Task: estimate the DFT (r2SCAN) result for Tl₂SnF₆ [P3̄m1].
Answer: Pugh's ductility index (B/G) 2.84, longitudinal speed of sound 2.63 km s⁻¹, transverse elastic wave velocity v_t 1.29 km s⁻¹, average sound velocity 1.45 km s⁻¹, Debye characteristic temperature 168 K and theoretical minimum κ_L 0.44 W/mK

Q: What does DFT (r2SCAN) give for YCoC2 [Cc] (remark: metallic, and in good metals electrons carry most of the heat)?
A: The Pugh's ductility index (B/G) is 1.90, the longitudinal speed of sound is 7.22 km s⁻¹, the transverse elastic wave velocity v_t is 4.02 km s⁻¹, the average sound velocity is 4.47 km s⁻¹, the Debye characteristic temperature is 582 K and the theoretical minimum κ_L is 1.6 W/mK.

Q: What does DFT (r2SCAN) give for Sm₃Ru₂Ge₂ [Pbcm] (remark: metallic, and in good metals electrons carry most of the heat)?
A: The Pugh's ductility index (B/G) is 2.48, the longitudinal speed of sound is 4.19 km s⁻¹, the transverse elastic wave velocity v_t is 2.15 km s⁻¹, the average sound velocity is 2.40 km s⁻¹, the Debye characteristic temperature is 257 K and the theoretical minimum κ_L is 0.61 W/mK.

Task: estimate the r2SCAN+rVV10 result for ordered SnTe₀.₅Se₀.₂₅S₀.₂₅ [P2/m] (remark: metallic, and in good metals electrons carry most of the heat).
Answer: Pugh's ductility index (B/G) 1.64, longitudinal speed of sound 3.91 km s⁻¹, transverse elastic wave velocity v_t 2.27 km s⁻¹, average sound velocity 2.52 km s⁻¹, Debye characteristic temperature 246 K and theoretical minimum κ_L 0.50 W/mK

Task: estimate the DFT (r2SCAN) result for Bi₂Cu₂O₂SeS [P4mm].
Answer: Pugh's ductility index (B/G) 2.50, longitudinal speed of sound 3.98 km s⁻¹, transverse elastic wave velocity v_t 2.03 km s⁻¹, average sound velocity 2.28 km s⁻¹, Debye characteristic temperature 265 K and theoretical minimum κ_L 0.68 W/mK

Q: What does DFT (r2SCAN) give for Cu₅Ge₂S₇ [C2] (remark: metallic, and in good metals electrons carry most of the heat)?
A: The Pugh's ductility index (B/G) is 2.38, the longitudinal speed of sound is 5.42 km s⁻¹, the transverse elastic wave velocity v_t is 2.81 km s⁻¹, the average sound velocity is 3.15 km s⁻¹, the Debye characteristic temperature is 357 K and the theoretical minimum κ_L is 0.89 W/mK.

Task: estimate the DFT (r2SCAN) result for ScMgRh₂ [P4/mmm] (remark: metallic, and in good metals electrons carry most of the heat).
Answer: Pugh's ductility index (B/G) 2.12, longitudinal speed of sound 5.57 km s⁻¹, transverse elastic wave velocity v_t 3.00 km s⁻¹, average sound velocity 3.35 km s⁻¹, Debye characteristic temperature 399 K and theoretical minimum κ_L 1.0 W/mK

Q: What does DFT (r2SCAN) give for MnScGaS₄ [Pnma]?
A: The Pugh's ductility index (B/G) is 2.05, the longitudinal speed of sound is 5.86 km s⁻¹, the transverse elastic wave velocity v_t is 3.18 km s⁻¹, the average sound velocity is 3.55 km s⁻¹, the Debye characteristic temperature is 386 K and the theoretical minimum κ_L is 0.90 W/mK.

Q: What does r2SCAN+rVV10 give for Nb2SiS10 [P21212]?
A: The Pugh's ductility index (B/G) is 1.56, the longitudinal speed of sound is 3.42 km s⁻¹, the transverse elastic wave velocity v_t is 2.01 km s⁻¹, the average sound velocity is 2.23 km s⁻¹, the Debye characteristic temperature is 228 K and the theoretical minimum κ_L is 0.49 W/mK.

Q: What does DFT (r2SCAN) give for BaAg₂O₄ [I4₁/a]?
A: The Pugh's ductility index (B/G) is 3.15, the longitudinal speed of sound is 4.58 km s⁻¹, the transverse elastic wave velocity v_t is 2.16 km s⁻¹, the average sound velocity is 2.43 km s⁻¹, the Debye characteristic temperature is 293 K and the theoretical minimum κ_L is 0.81 W/mK.

Q: What does r2SCAN+U give for Na₃Cr(PO₄)₂ [C2/m]?
A: The Pugh's ductility index (B/G) is 1.72, the longitudinal speed of sound is 7.00 km s⁻¹, the transverse elastic wave velocity v_t is 4.01 km s⁻¹, the average sound velocity is 4.46 km s⁻¹, the Debye characteristic temperature is 594 K and the theoretical minimum κ_L is 1.7 W/mK.

Q: What does DFT (r2SCAN) give for Ba2Mg3In [R-3m] (remark: metallic, and in good metals electrons carry most of the heat)?
A: The Pugh's ductility index (B/G) is 1.62, the longitudinal speed of sound is 3.51 km s⁻¹, the transverse elastic wave velocity v_t is 2.04 km s⁻¹, the average sound velocity is 2.26 km s⁻¹, the Debye characteristic temperature is 211 K and the theoretical minimum κ_L is 0.41 W/mK.

Q: What does r2SCAN+rVV10 give for La₂I₅ [P2₁/m]?
A: The Pugh's ductility index (B/G) is 1.62, the longitudinal speed of sound is 2.59 km s⁻¹, the transverse elastic wave velocity v_t is 1.50 km s⁻¹, the average sound velocity is 1.67 km s⁻¹, the Debye characteristic temperature is 145 K and the theoretical minimum κ_L is 0.27 W/mK.

Task: estimate the r2SCAN+rVV10 result for ordered WSe₁.₅S₀.₅ [P6̄m2].
Answer: Pugh's ductility index (B/G) 1.37, longitudinal speed of sound 3.48 km s⁻¹, transverse elastic wave velocity v_t 2.12 km s⁻¹, average sound velocity 2.34 km s⁻¹, Debye characteristic temperature 256 K and theoretical minimum κ_L 0.58 W/mK

Task: estimate the r2SCAN+rVV10 result for ordered La₂AsTe₀.₅Se₀.₅ [P2/m] (remark: metallic, and in good metals electrons carry most of the heat).
Answer: Pugh's ductility index (B/G) 1.79, longitudinal speed of sound 4.38 km s⁻¹, transverse elastic wave velocity v_t 2.48 km s⁻¹, average sound velocity 2.76 km s⁻¹, Debye characteristic temperature 264 K and theoretical minimum κ_L 0.54 W/mK

Task: estimate the DFT (r2SCAN) result for NaBa3Eu3Si6O20 [Ama2].
Answer: Pugh's ductility index (B/G) 2.06, longitudinal speed of sound 5.69 km s⁻¹, transverse elastic wave velocity v_t 3.09 km s⁻¹, average sound velocity 3.44 km s⁻¹, Debye characteristic temperature 416 K and theoretical minimum κ_L 1.1 W/mK